Calculated properties

C₆H₆CdN₄O₄ in No. 2, electron carriers | r2SCAN + SOC (remark: The electrons are so heavy that they may hop rather than move in bands, which the calculation assumes) | peak τ-scaled power factor σS²/τ at 300 K: 4.5 ×10¹⁰ W/(m K² s) | peak τ-scaled power factor σS²/τ at 600 K: 3.8 ×10¹⁰ W/(m K² s) | peak τ-scaled power factor σS²/τ at 900 K: 4.2 ×10¹⁰ W/(m K² s)
Ag1 Sc1 Sn1 in No. 189, electron carriers | HSE06 + SOC | peak τ-scaled power factor σS²/τ at 300 K: 1.4 ×10¹⁰ W/(m K² s) | peak τ-scaled power factor σS²/τ at 600 K: 1.5 ×10¹⁰ W/(m K² s) | peak τ-scaled power factor σS²/τ at 900 K: 2.0 ×10¹⁰ W/(m K² s)
Cu2HfSe3 in C2/m, electrons | HSE06 + SOC | (PF/τ)_max (300 K, abs(S) ≥ 100 μV/K): 6.4 ×10¹⁰ W/(m K² s)
Ba2 O6 U1 Zn1 in No. 225, p-type conduction | HSE06 + SOC | peak τ-scaled power factor σS²/τ at 300 K: 21 ×10¹⁰ W/(m K² s) | peak τ-scaled power factor σS²/τ at 600 K: 45 ×10¹⁰ W/(m K² s) | peak τ-scaled power factor σS²/τ at 900 K: 53 ×10¹⁰ W/(m K² s)
S2 Sn1 Sr1 in No. 14, electron carriers | HSE06 + SOC | peak τ-scaled power factor σS²/τ at 300 K: 11 ×10¹⁰ W/(m K² s) | peak τ-scaled power factor σS²/τ at 600 K: 28 ×10¹⁰ W/(m K² s) | peak τ-scaled power factor σS²/τ at 900 K: 47 ×10¹⁰ W/(m K² s)
Ga1 In1 S2 in No. 140, p-type conduction | r2SCAN + SOC (remark: The undoped crystal's own electrons and holes change the coefficient by 10 μV/K or more up to 10²⁰ per cm³ at 300 K, up to 10²⁰ at 600 K and up to 10²⁰ at 900 K, and the second set's often at heavier doping and lower temperature too. Those values, of which some even have their sign reversed, hang on the overlap, and on giving electrons and holes the same relaxation time. r2SCAN can close a real gap. HSE06 gives these bands no gap) | peak τ-scaled power factor σS²/τ at 300 K: 14 ×10¹⁰ W/(m K² s) | peak τ-scaled power factor σS²/τ at 600 K: 44 ×10¹⁰ W/(m K² s) | peak τ-scaled power factor σS²/τ at 900 K: 67 ×10¹⁰ W/(m K² s)
TcP3 in Pnma, holes | r2SCAN + SOC (remark: The undoped crystal's own electrons and holes change the coefficient by 10 μV/K or more up to 10¹⁹ per cm³ at 600 K and up to 10²⁰ at 900 K, and the second set's often at heavier doping and lower temperature too. Those values, of which some even have their sign reversed, hang on the gap, and on giving electrons and holes the same relaxation time. r2SCAN usually makes a gap too narrow. HSE06 gives these bands a gap of 0.90 eV) | peak τ-scaled power factor σS²/τ at 300 K: 7.3 ×10¹⁰ W/(m K² s) | peak τ-scaled power factor σS²/τ at 600 K: 20 ×10¹⁰ W/(m K² s) | peak τ-scaled power factor σS²/τ at 900 K: 35 ×10¹⁰ W/(m K² s)
As1 Nd1 Pd1 in No. 194, electron carriers | HSE | peak τ-scaled power factor σS²/τ at 300 K: 5.0 ×10¹⁰ W/(m K² s) | peak τ-scaled power factor σS²/τ at 600 K: 16 ×10¹⁰ W/(m K² s) | peak τ-scaled power factor σS²/τ at 900 K: 21 ×10¹⁰ W/(m K² s)
Ag1 Ba1 F1 Se1 in No. 129, electron carriers | HSE06 + SOC | peak τ-scaled power factor σS²/τ at 300 K: 2.3 ×10¹⁰ W/(m K² s) | peak τ-scaled power factor σS²/τ at 600 K: 6.1 ×10¹⁰ W/(m K² s) | peak τ-scaled power factor σS²/τ at 900 K: 10 ×10¹⁰ W/(m K² s)
Au1 K1 Se2 in No. 127, electron carriers | r2SCAN + SOC (remark: The undoped crystal's own electrons and holes change the coefficient by 10 μV/K or more up to 10¹⁹ per cm³ at 900 K, and the second set's often at heavier doping and lower temperature too. Those values hang on the gap, and on giving electrons and holes the same relaxation time. r2SCAN usually makes a gap too narrow. HSE06 gives these bands a gap of 1.60 eV) | peak τ-scaled power factor σS²/τ at 300 K: 45 ×10¹⁰ W/(m K² s) | peak τ-scaled power factor σS²/τ at 600 K: 92 ×10¹⁰ W/(m K² s) | peak τ-scaled power factor σS²/τ at 900 K: 120 ×10¹⁰ W/(m K² s)
Pb3TiO6 in Cmc21, electrons | r2SCAN + SOC | peak τ-scaled power factor σS²/τ at 300 K: 3.3 ×10¹⁰ W/(m K² s) | peak τ-scaled power factor σS²/τ at 600 K: 7.8 ×10¹⁰ W/(m K² s) | peak τ-scaled power factor σS²/τ at 900 K: 10 ×10¹⁰ W/(m K² s)
Ag5 F8 Sc1 in No. 5, electron carriers | HSE06 + SOC | peak τ-scaled power factor σS²/τ at 300 K: 3.1 ×10¹⁰ W/(m K² s) | peak τ-scaled power factor σS²/τ at 600 K: 8.6 ×10¹⁰ W/(m K² s) | peak τ-scaled power factor σS²/τ at 900 K: 16 ×10¹⁰ W/(m K² s)